With r²SCAN+rVV10, we obtain for Ca2SnBi5 (Cmmm) a calculated band gap of 0.00 eV.
With DFT (LDA), we obtain for L10 AuCu (P4/mmm) a calculated band gap of 0.00 eV.
With hybrid DFT (HSE06), we obtain for Cu2ZrSeS2 (C2/m) a calculated band gap of 1.03 eV.
With hybrid DFT (HSE06), we obtain for PbB4O7 (Pmn21, #31) a calculated band gap of 5.63 eV.